Computed values

Calculations on Sr2Au6Sn (space group Fm-3m) with DFT-r2SCAN yield a formation energy of -0.56 eV/atom.
With DFT-HSE06, we obtain for Eu₂Pd₃Si (space group R-3m) a calculated energy band gap of 0.00 eV.
With r²SCAN+rVV10, we obtain for a Ba₂ZnO₃(001)/SiSe₂(110) stack a work per unit area to separate the interface into two free surfaces of 0.35 J/m2, a shortest film–substrate distance of 3.42 Å and an interfacial dipole of -0.02 eV.
With DFT-r2SCAN, we obtain for Sr₅Zn₄In (space group P4/mmm) a minimum Sr–Zn interatomic distance of 3.36 Å and a minimum Sr–In interatomic distance of 3.49 Å.
With r²SCAN+rVV10, we obtain for La6Ge2AsSe3 (space group C2/m) an occupied Se 4p band center relative to the Fermi level of -3.89 eV.
Calculations on Hf₃Ti₂Al (space group Cmmm) with DFT-r2SCAN yield a volume of 19.6 Å3/atom.
With r²SCAN+rVV10, we obtain for Sr₄SbAsI₂ (space group P2/m) a ΔE_hull of 13 meV/atom, an atomization energy per atom of 3.70 eV/atom, a crystallographic density D_x of 4.45 g cm⁻³ and a formation energy with SOC of -1.626 eV/atom.
Calculations on ZrMoN (space group P-62m) with DFT-r2SCAN yield a superconducting gap variation across the Fermi surface (r2SCAN, SOC-corrected where applicable) of 27 %, an intrinsic London penetration depth from r²SCAN, with any correction for spin-orbit coupling of 115 nm, a coherence length ξ of the defect-free superconductor from r2SCAN, with any correction for spin-orbit interaction of 29 nm, a λ⟨ω²⟩ (r2SCAN, with any SOC correction) of 364 meV² and a logarithmic average phonon frequency ω_log in r2SCAN, including any spin-orbit correction of 15.6 meV.
Calculations on titanium tribromide (TiBr₃) (space group P-1) with r²SCAN+U+rVV10 yield a number of electrons in occupied 3d states per Ti atom of 2.5, a centre of gravity of the occupied Ti 3d states with respect to the top of the valence band of -2.11 eV, a number of electrons in occupied 4p states per Br atom of 5.4 and a centre of gravity of the occupied Br 4p states with respect to the top of the valence band of -2.64 eV.
With DFT-r2SCAN, we obtain for ordered Hg₀.₅Mg₀.₅Se₀.₇₅Te₀.₂₅ (space group P-4m2) (under biaxial strain of -0.8% in the (100) plane) a lowest zone-center optical phonon frequency (negative if imaginary) of 11.11 cm-1.
With DFT-r2SCAN, we obtain for Sc3Rh2In3 (space group P-62m) a bulk elastic modulus of 100 GPa.
With HSE06 + SOC, we obtain for mobile electrons in Ca₄N₂S (space group Cmcm) a maximum power factor per unit relaxation time (PF/τ) at 300 K of 2.4 ×10¹⁰ W/(m K² s), a maximum power factor per unit relaxation time (PF/τ) at 600 K of 6.7 ×10¹⁰ W/(m K² s) and a maximum power factor per unit relaxation time (PF/τ) at 900 K of 12 ×10¹⁰ W/(m K² s).
With DFT-PBEsol, we obtain for potassium tetratitanate (K₂Ti₄O₉) (space group C2/m) (4 GPa) a direction-averaged hole mass m_h (harmonic mean) of 4.943 m_e.
With DFT-r2SCAN, we obtain for MgCu₂In (space group P6₃/mmc) a number of electrons in occupied 3d states per Cu atom of 9.8, an occupied Cu 3d band center relative to the Fermi level of -3.22 eV, a number of electrons in occupied 5s states per In atom of 1.5, an occupied In 5s band center relative to the Fermi level of -5.86 eV, a number of electrons in occupied 5p states per In atom of 2.9 and an occupied In 5p band center relative to the Fermi level of -3.09 eV.
Calculations on Ba2GaTaO6 (space group Fm-3m) with DFT-HSE06 yield a calculated energy band gap of 5.52 eV.
Calculations on LaMoON₂ (space group P2₁/c) with DFT-r2SCAN yield a g(E_F) of 0.14 per eV per atom.
With r²SCAN+rVV10, we obtain for AgSeF₅ (space group Pnma) an energy of exfoliation of 19.1 meV/Å^2, an E_exf of 33 meV/atom, a depth of the monolayer valence band maximum below the vacuum level of 7.28 eV, a monolayer electron affinity χ of 3.73 eV and a monolayer thickness t (top to bottom atomic plane) of 6.42 Å.
With DFT-r2SCAN, we obtain for La₃RhAl (space group C2/m) an unscreened Drude plasma frequency ħω_p of 2.49 eV, a minimum principal-axis bare plasma energy ħω_p,min of 2.26 eV, a position of the lowest plasmon resonance of 10.94 eV, a plasmonic figure of merit −ε′/ε″ at 633 nm of 0.16, a solar absorptance α_s (opaque) of 40 % and a light transmittance τ_v of a 10 nm layer of 23 %.
Calculations on interstitial Co diffusion in aluminum nitride (AlN) (q = +1, unpaired electrons: 2) with DFT-r2SCAN yield a migration energy for two-dimensional diffusion in the (0 0 1) plane of 1.55 eV and an upper bound on the 3D migration barrier of 2.41 eV.
With DFT-r2SCAN, we obtain for Nb4Re (space group R-3m) a reflectance at 450 nm of 59 %, a reflectance at 550 nm of 57 %, a reflectance at 633 nm of 60 % and a reflectance at 650 nm of 61 %.
With DFT-r2SCAN, we obtain for Mg₃AuN (space group Pm-3m) an ε″ (interband, 0.5 eV) of 32, an ε″ (interband, 0.75 eV) of 22, an ε″ (interband, 1 eV) of 20, an ε″ (interband, 1.25 eV) of 30, an ε″ (interband, 1.5 eV) of 20 and an ε″ (interband, 2 eV) of 8.2.
With DFT-r2SCAN, we obtain for TbTaO4 (space group P2/c) a √⟨u²⟩ per Cartesian component for Tb at 0 K of 0.030 Å, a √⟨u²⟩ per Cartesian component for Ta at 0 K of 0.026 Å and a √⟨u²⟩ per Cartesian component for O at 0 K of 0.054 Å.
Calculations on Au₂SbAsTe₂ (space group P2₁/c) (temperature: 600, bands: hse06, doping: 19) with Boltzmann transport in two models of scattering (r²SCAN's bands fitted to HSE06's, with spin-orbit coupling) yield a dual-sign Seebeck coefficient at 600 K of -92 μV/K.
Calculations on Sc₂AgZn (space group Cmcm) with PET-OMat-S (machine-learned potential) (remark: without LO-TO splitting) yield a highest Γ-point phonon frequency of 216 cm-1.